{"compound": "Ta2NbSe2S4", "space_group": "Cm", "method": "r2SCAN+rVV10", "sizes of spin moments (with spin-orbit coupling, Nb) [μB]": 0.51}
{"compound": "Y4PtSe2S", "space_group": "P2/m", "method": "r2SCAN meta-GGA", "absorption of a small sphere in water (400 to 700 nm) [μm²/μm³]": 19, "absorption of a small sphere in water (700 to 1350 nm) [μm²/μm³]": 15}
{"compound": "PbS(100)/CaPdF6(11-20) interface", "method": "r2SCAN+rVV10 with HSE06 band edges", "valence offset (film less substrate) [eV]": 3.92}
{"compound": "CaCo2Ga", "space_group": "P63/mmc", "method": "r2SCAN meta-GGA", "states at the Fermi level per eV per atom of its element (Ca 3d)": 0.11, "states at the Fermi level per eV per atom of its element (Co 3d)": 0.40, "states at the Fermi level per eV per atom of its element (Ga 4s)": 0.025, "states at the Fermi level per eV per atom of its element (Ga 4p)": 0.36}